DFT results

| formula | symmetry | case | method | remark | highest optical phonon frequency at Γ [cm-1] | measured |
|---|---|---|---|---|---|---|
| FrK2F3 | P-3m1 | +1.2% [0001] uniaxial strain | PET-MAD-S 1.6 (machine-learned potential) | without LO-TO splitting | 251 | - |
| Mn2B2Ge | Cmmm | - | PET-OMat-S (machine-learned potential) | without LO-TO splitting | 903 | - |
| TiMoS3Te | P3m1 | - | rVV10 | without LO-TO splitting | 377 | - |
| CaInSe2 | P4/mmm | - | PET-OMAD-S (machine-learned potential) | without LO-TO splitting | 189 | - |
| MgSc2HfN4 | P2/m | +3% [100] uniaxial strain | r²SCAN | without LO-TO splitting | 673 | - |
| Ga4BP4Sb | R3m | - | PET-OMAD-S (machine-learned potential) | without LO-TO splitting | 575 | - |
| TaTe3Se | Ama2 | - | GGA-PBEsol | without LO-TO splitting | 204 | - |
| Pd2Ni2GeTa | P4mm | - | PET-OMat-S (machine-learned potential) | without LO-TO splitting | 300 | - |
| Cs2KRbAu2P2 | Pm | 8 GPa | SevenNet-l3i5 (machine-learned potential) | without LO-TO splitting | 357 | - |
| MgMoAu2 | P4/mmm | - | GGA-PBEsol | without LO-TO splitting | 253 | - |
| BiAlF6 | R-3 | 16 GPa | PBEsol+D3 | without LO-TO splitting | 667 | - |
| FeZrTe | F-43m | - | r²SCAN | without LO-TO splitting | 237 | - |
| Sc2HfC2 | Immm | - | MACE-MPA-0 (machine-learned potential) | without LO-TO splitting | 575 | - |
| MoAs | P4/nmm | with the lattice vectors of MoSi | HSE | without LO-TO splitting | 322 | - |
| Bi-II | - | - | r2SCAN+rVV10 | has imaginary modes; without LO-TO splitting | 78 | Bi (phase not stated): highest zone-centre phonon = 97 cm⁻¹ (single crystal, A1g mode, Raman spectroscopy) |
| KHg2InSe4 | I222 | - | r²SCAN | without LO-TO splitting | 240 | - |